Simulation summary

r2SCAN meta-GGA gives Sn2GaCa2 in C2/m, monoclinic a stiffness coefficient c11 of 65.0 GPa, a stiffness coefficient c12 of 36.7 GPa, a stiffness coefficient c13 of 18.8 GPa, a stiffness coefficient c22 of 66.6 GPa, a stiffness coefficient c23 of 33.5 GPa and a stiffness coefficient c33 of 88.9 GPa.